Computed values

monoclinic Ca₂CuRhO₆ [#14] by r²SCAN → magnitude of the Cu quadrupole coupling constant 4.40 MHz, Cu NQR frequency ν_NQR (highest line) 2.26 MHz, electric field gradient V_zz at Rh 5.33 ×10²¹ V/m², EFG asymmetry (Rh) 0.32
orthorhombic Mg₂₃SnTe₁₈S₆ [#38] by HSEsol → formation energy -1.07 eV/atom
tetragonal ScNi₂IrB [#123] by r²SCAN → electric field gradient V_zz at Sc 3.15 ×10²¹ V/m², EFG asymmetry (Sc) 0.00, magnitude of the Sc quadrupole coupling constant 16.8 MHz, Sc NQR frequency ν_NQR (highest line) 3.59 MHz, electric field gradient V_zz at Ni -2.12 ×10²¹ V/m², EFG asymmetry (Ni) 0.29
orthorhombic MgPtPd₄ [#65], (010) slab, 5.8 Å thick film by r²SCAN → vacuum work function 5.00 eV
Zn2Si2As3P [C2], O on As's site, site 2a at 0 0.27 0 by r2SCAN with HSE06 band edges → charge-state transition level (+1/-1) referenced to the VBM 1.18 eV, charge-state transition level (+1/-1) under the CBM 0.61 eV
MgGa5 [R32] by HISS → theoretical band gap 0.00 eV
Ag3In8Ga [C2], (221) surface by PBEsol → γ_surf 0.67 J/m^2
rhombohedral Ir₄Cu₃ [#146], at p = 20 GPa by HSE06 → theoretical band gap 0.00 eV
Na2MnI2Br2 [Cmmm] by r2SCAN+U+rVV10 → electron effective mass for density of states calculations 4.1 m_e, conduction band effective density of states N_c at 300 K 2.1e+20 per cm³, spacing of the two lowest conduction bands in the spin channel of the CBM 0.42 eV, hole effective mass m_p* 0.97 m_e, valence band DOS mass 4.5 m_e, valence band effective density of states N_v at 300 K 2.4e+20 per cm³
Co2AsTe2, Al substituting for As in a sheet, 1 in 7 by r2SCAN+SOC → density of states within about 0.4 eV of the Fermi energy 0.513 states/eV per atom
Be₃Al₂Si₆O₁₈ beryl, T/K = 300 by r²SCAN → a-axis lattice thermal conductivity 15 W/mK, lattice thermal conductivity along [010] 15 W/mK, κ_L,c 20 W/mK; vs experiment: thermal conductivity = 0.0431 W/(cm K) (beryl, single crystal, in the basal plane, 318.6 K, aquamarine variety), thermal conductivity = 5.5 W/(m K) (beryl, single crystal, along c, 311 K, natural aquamarine)
triclinic CaSn₂F₆ [#2], H in an interstitial position, under the most favorable growth conditions for the defect by r2SCAN+rVV10 with HSE06 band edges → energy of formation for net charge +1 with the electron chemical potential at the VBM -0.54 eV, energy of formation for net charge 0 with the electron chemical potential at the VBM 2.37 eV, energy of formation for net charge -1 with the electron chemical potential at the VBM 4.49 eV